Calculated properties

At the PET-MAD corrected by r2SCAN, by classical dynamics level, KSrBiF6 (space group Cmcm) (element: F, temperature: 800, vacancies: 0) shows a log10 of F's tracer diffusion coefficient (or its upper limit) at 800 K in the perfect crystal, in dynamics under a potential corrected by DFT of -5.24 cm²/s, a log ionic conductivity of F (or its upper limit) at 800 K in the perfect crystal of -0.14 log₁₀ of S/cm and an activation energy of F's diffusion in the perfect crystal, in dynamics under a potential corrected by DFT of 0.34 eV.
At the PET-MAD corrected by r2SCAN+rVV10, by classical dynamics level, triclinic CaSn$_{2}$F$_{6}$ (space group P-1) (remark: an upper limit) shows a log10 of F's tracer diffusion coefficient (or its upper limit) at 800 K in the perfect crystal, in dynamics under a potential corrected by DFT of -8.12 cm²/s and a log ionic conductivity of F (or its upper limit) at 800 K in the perfect crystal of -3.02 log₁₀ of S/cm.